Simulation summary

Compound & Symmetry & Functional & Remark & Net moment [μB/formula unit] \\
\hline
Cs₂Rh₃Nb₃Te₁₂ & P1 & r²SCAN+rVV10 & - & 0.00 \\
Na₁₂Si₃N₈ & C2 & r²SCAN & - & 0.00 \\
Mg₂TiB₄F & R3̄m & r²SCAN & - & 0.00 \\
Mn₆GaSn & P6̄m2 & r²SCAN & - & 7.62 \\
MoRe₇Al₄ & Cm & r²SCAN & - & 0.00 \\
SrGd₂TlN & P4/mmm & r²SCAN & - & 0.00 \\
Rb₂ICl & Fm3̄m & r²SCAN+rVV10 & - & 0.00 \\
MoFe₂Al & Fm3̄m & r²SCAN & doubtful: the cell isn't fully relaxed; other calculations of this phase find no net moment & 2.70 \\